Simulation summary

At the r2SCAN+U level, BaFe(SeO₄)₂ (space group P-1, No. 2) (for T = 600 K) shows a median free path (heat carriers) of 4.9 nm, a median speed (heat carriers) of 2.3 km/s and a median lifetime (heat carriers) of 1.8 ps.
At the r2SCAN level, the (10-10) surface of Sr₂MgH₆ (space group P-3m1, No. 164) (terminated by H over Sr) shows a surface energy of 0.7 J/m2.
According to r2SCAN, Mo₃PtN (space group Pm-3m, No. 221) has an electrons per atom (filled shells, Mo 4d) of 5.0, a band centre from the Fermi level (filled shells, Mo 4d) of -2.91 eV, an electrons per atom (filled shells, Pt 5d) of 8.8, a band centre from the Fermi level (filled shells, Pt 5d) of -3.85 eV, an electrons per atom (filled shells, N 2p) of 4.0 and a band centre from the Fermi level (filled shells, N 2p) of -6.90 eV.
At the r2SCAN level, Gd₃In₅ (space group Cmcm, No. 63) (remark: metallic, and in good metals electrons carry most of the heat) shows a bulk over shear modulus of 2.43, a longitudinal sound speed of 3.38 km/s, a transverse sound speed of 1.74 km/s, a mean sound speed of 1.95 km/s, a Debye temperature of 195 K and a minimum lattice thermal conductivity of 0.43 W/(m K).
According to HSE06+SOC, bismuth oxytelluride (space group I4/mmm, No. 139) has a undoped conductivity over relaxation time (300 K) of 1.6 ×10¹⁸ per Ω m s, a undoped conductivity over relaxation time (600 K) of 6.2 ×10¹⁸ per Ω m s and a undoped conductivity over relaxation time (900 K) of 12 ×10¹⁸ per Ω m s.
At the r2SCAN+U level, CoPtIrO₆ (space group P-31c, No. 163) shows a rms displacement at 298 K (O, c) of 0.081 Å and a rms displacement at 298 K (O, perpendicular to c) of 0.074 Å.
At the r2SCAN level, Na₂UW₂O₁₀ (space group P-1, No. 2) shows a bulk over shear modulus of 1.74, a longitudinal sound speed of 4.01 km/s, a transverse sound speed of 2.29 km/s, a mean sound speed of 2.54 km/s, a Debye temperature of 317 K and a minimum lattice thermal conductivity of 0.84 W/(m K).
At the r2SCAN level, La₂PtO₄ (space group Cmce, No. 64) (for T = 600 K) shows a lattice thermal conductivity within one 100 nm grain (a) of 1.3 W/(m K), a lattice thermal conductivity within one 100 nm grain (b) of 3.8 W/(m K) and a lattice thermal conductivity within one 100 nm grain (c) of 4.1 W/(m K).